Compound  Symmetry  System  Functional  Electronic specific-heat coefficient γ [mJ/(mol K²)]
hexagonal strontium ruthenium oxide SrRu2O6  P6_3/mcm  -  PBEsol+DMFT  12.348
tetragonal MgScHfFe intermetallic  P4mm  (110) slab, 8.6 Å slab  PBEsol+DMFT  6.016
Ru2Rh2Co  Immm  -  PBEsol+DMFT  20.830
orthorhombic Co4Cu3Ni intermetallic  Immm  -  PBEsol+DMFT  227.44
tetragonal titanium cobalt nickel germanide TiCoNi2Ge2  P4mm  -  PBEsol+DMFT  33.378
trigonal Zr2VS2Se4  P3m1  -  PBEsol+DMFT  74.925
orthorhombic IrRh intermetallic  Pmmn  (001) slab, 10.8 Å slab  PBEsol+DMFT  6.910
tetragonal Sc3RhCo2 intermetallic  P4/mmm  -  PBEsol+DMFT  10.230
tetragonal La2FeIrPd2Sb4  P4mm  superlattice period 1 + 1  PBEsol+DMFT  17.64
tetragonal TiFe2Zn intermetallic  P4/mmm  -  PBEsol+DMFT  44.12
triclinic Ta2Nb2AsP7  P1  -  PBEsol+DMFT  1.12
MoRu4Co  P-6m2  -  PBEsol+DMFT  27.402